Simulation summary

* orthorhombic Ba2HoCu3O7: r2SCAN meta-GGA (remark: metallic, and in good metals electrons carry most of the heat) bulk-to-shear modulus ratio 1.94, longitudinal wave velocity 5.47 km/s, S-wave velocity VS 3.02 km/s, mean sound speed 3.37 km/s, Debye temperature 425 K, κph,min 1.1 W/m·K
* orthorhombic vanadium tungsten boride (VWB2) (space group Pmc21): r2SCAN meta-GGA (remark: metallic, and in good metals electrons carry most of the heat) bulk-to-shear modulus ratio 1.46, longitudinal wave velocity 7.54 km/s, S-wave velocity VS 4.51 km/s, mean sound speed 4.99 km/s, Debye temperature 697 K, κph,min 2.0 W/m·K